With r2SCAN, we obtain for the (100) surface plane of TaSe4 (tantalum selenide) (space group P4/mcc) (top layer Se, then Se and Ta) a mean of the two principal surface stresses (tension positive) of 0.0 N/m.
Calculations on Ba2Cr2CuF14Mg (space group C2/c) with r2SCAN+U yield a m*h,b of 46 m_e and a hole effective mass along [100] of 49 m_e.
With r2SCAN, we obtain for Y3Co2 (space group Cmmm) an E_f of -0.05 eV/atom.
Calculations on LiYSiO4 (space group P21/c) with r2SCAN shifted to the HSE06 gap yield a long-wavelength refractive index of 1.70, a high-frequency dielectric constant of 2.89, a refractive index at a wavelength of 589 nm of 1.72, an optical birefringence (λ → ∞) of 0.025, a Δn at 589 nm of 0.027 and an Abbe no. of 64.
Calculations on LiAu2 intermetallic (space group Cmcm) with r2SCAN yield a DOS at the Fermi level (SOC included) of 0.21 per eV per atom.
With r2SCAN, we obtain for Sc4ZrO (space group C2/c) (+3% uniaxial strain along [100]) a lattice parameter along the a axis of 14.76 Å, a b of 5.656 Å, a lattice parameter c of 6.048 Å, a calculated density of 3.923 g/cm^3, a mean NN distance of 2.408 Å and a shortest Sc–neighbor distance in the first coordination shell of 2.219 Å.
Calculations on LiO8 (space group R-3m) with r2SCAN+rVV10 yield a √⟨u_c²⟩ of Li at 298 K of 0.128 Å, a r.m.s. amplitude of thermal vibration of Li transverse to the c-axis at T = 298 K of 0.169 Å, a √⟨u_c²⟩ of O at 298 K of 0.136 Å and a r.m.s. amplitude of thermal vibration of O transverse to the c-axis at T = 298 K of 0.179 Å.
Calculations on barium iridate (space group C2/c) with r2SCAN yield a plasma energy of 1.07 eV, an rms electron group velocity at EF of 1.23 ×10⁵ m/s, a ρ0λ product of 57.9 ×10⁻¹⁶ Ω m², a lowest plasma frequency ωp of 0.82 eV, a maximum plasma energy ħω_p of 1.42 eV and a ρλ product along the best axis of 35.8 ×10⁻¹⁶ Ω m².
With r2SCAN+rVV10 with HSE06 band edges, we obtain for Ca3BiN(110) on LaYO3(100) a valence-band offset (Ca3BiN minus LaYO3) of 4.58 eV and a conduction-band offset (Ca3BiN minus LaYO3) of -1.07 eV.
With r2SCAN+rVV10, we obtain for C44H32O2P2 (space group C2) an E_f of -0.01 eV/atom.
Calculations on substitutional C on the O site in rubidium molybdenyl iodate (space group Pna21) (4a site at (0.06, 0.52, 0.97)) with r2SCAN with HSE06 band edges (remark: further charges may be stable) yield a ZPL energy for hole capture by the +2 charge state of 2.18 eV, a structural relaxation energy after a defect of charge +2 captures a hole of 1.61 eV, an average phonon energy for hole capture in charge state +2 of 58 meV and a ΔEb (classical, nonradiative hole capture, q = +2) of 0.05 eV.
Calculations on Ca3MoO6 (calcium molybdenum oxide) (space group P21/c) with r2SCAN yield a m*_DOS (electrons) of 1.5 m_e, a CB effective density of states at 300 K of 4.8e+19 cm⁻³, an energy separation to the next conduction band of 0.00 eV, a hole effective mass mp* of 5.6 m_e, a DOS effective mass m*_DOS (holes) of 9.1 m_e and an effective DOS Nv (T = 300 K) of 6.9e+20 cm⁻³.
With r2SCAN, we obtain for Yb2CuGe6 (ytterbium copper germanide) (space group Amm2) a number of 4s electrons per germanium atom in filled states of 1.3, an EF-referenced center of mass of the occupied Ge 4s partial DOS of -8.51 eV, a number of 4p electrons per germanium atom in filled states of 2.7 and an EF-referenced center of mass of the occupied Ge 4p partial DOS of -3.24 eV.
With r2SCAN, we obtain for NaGdZn6V16O48 (space group P1) (remark: the magnetic order is undecided) a maximum magnetic moment on an individual atom of 6.84 μB, a spontaneous magnetization of 0.10 T and an energy advantage of parallel spin alignment over the best alternative arrangement of 0.0 meV per magnetic atom.
With r2SCAN+SOC, we obtain for the (10-11) surface plane of Au2Sn3 intermetallic (space group R-3c) (5.9 Å thick film) (remark: doubtful: it includes the strain energy of another functional's geometry) an E_surf of 0.45 J/m².
With HSE06, we obtain for low-cristobalite beryllium fluoride (001) (6.6 Å thick film) a calculated minimum direct band gap of 9.115 eV.
Calculations on TaGe (space group P-6m2) with r2SCAN+D3(BJ)-ATM yield a cell volume per atom of 16.6 Å³/atom.
Calculations on Sc12AgIn3 intermetallic (space group P4/mmm) with r2SCAN yield a distance between the nearest scandium and silver atoms of 3.13 Å, a first-neighbor distance r(Sc–Sc) of 3.13 Å and a distance between the nearest scandium and indium atoms of 3.19 Å.
With r2SCAN+rVV10 shifted to the HSE06 gap, we obtain for C17H14O5S (space group P-1) an index of refraction at 34° to the a-axis for a wavelength of 589 nm of 1.59, a refractive index at 589 nm for light polarized along c of 1.85 and a refractive index at 589 nm for light polarized at 48° to b of 2.06.
With r2SCAN, we obtain for Sr3BiAlO6 (strontium bismuth aluminum oxide) (space group P21/c) (for T = 300 K) a median free path of the heat carriers of 25 nm, a median speed of heat-carrying phonons of 2.5 km/s and a median lifetime of the phonons responsible for heat conduction of 13 ps.
With rSCAN, we obtain for MoNbSe3Te (space group P3m1) (remark: doubtful: a missing or small moment may come from starting with too little spin, or none) a magnetic moment of 0.00 μB per atom.
With r2SCAN+rVV10, we obtain for K8Mg7InOF23 (space group P4mm) a calculated density of 3.42 g/cm^3, a decomposition energy ΔEd (compound minus competing phases) of 37 meV atom⁻¹ and a cohesive energy of 4.61 eV/atom.
With r2SCAN, we obtain for BaGa2O8Si2 (space group P21/c) an E_hull of 0.0 meV atom⁻¹, a cohesive energy of 5.85 eV/atom and a calculated density of 3.97 g/cm^3.
Calculations on Ba5Se4Te (100) (space group Immm) (4.7 Å thick film) with PBEsol yield an E_surf of 0.49 J/m².